Task: estimate the r²SCAN + SOC result for Mn2VTi (space group No. 123).
Answer: spin-only saturation magnetization μ₀M_s 0.24 T

Q: What does r²SCAN + SOC give for Co2Sc2Ge (space group No. 71)?
A: The spin-only saturation magnetization μ₀M_s is 0.15 T.

Q: What does r²SCAN + SOC give for Fe11Si5 (space group No. 221)?
A: The spin-only saturation magnetization μ₀M_s is 1.09 T.

Task: estimate the r²SCAN + SOC result for AlPtNi2 (space group No. 123).
Answer: spin-only saturation magnetization μ₀M_s 0.21 T

Q: What does r²SCAN + SOC give for ordered Zr0.75Ti0.25Co2 (space group No. 160)?
A: The spin-only saturation magnetization μ₀M_s is 0.58 T.

Q: What does r²SCAN + SOC give for Ti2Mn2CoS8 (space group No. 12)?
A: The spin-only saturation magnetization μ₀M_s is 0.46 T.

Task: estimate the r²SCAN + SOC result for RuNiMnGe (space group No. 216).
Answer: spin-only saturation magnetization μ₀M_s 1.13 T

Q: What does r²SCAN + SOC give for FeNi3 (space group Pmmn)?
A: The spin-only saturation magnetization μ₀M_s is 1.37 T.
Measurements on FeNi3 (fcc) find a saturation magnetisation of 1.265 T (300 K).

Task: estimate the r²SCAN + SOC result for MnTi6Ge2 (space group No. 189).
Answer: spin-only saturation magnetization μ₀M_s 0.23 T

Q: What does r²SCAN + SOC give for Co6Zr5Hf (space group No. 71)?
A: The spin-only saturation magnetization μ₀M_s is 0.34 T.

Q: What does r²SCAN + SOC give for Cu2Rh2Ni5 (space group No. 12)?
A: The spin-only saturation magnetization μ₀M_s is 0.63 T.

Task: estimate the r²SCAN + SOC result for Co5Si2B (space group No. 140).
Answer: spin-only saturation magnetization μ₀M_s 0.76 T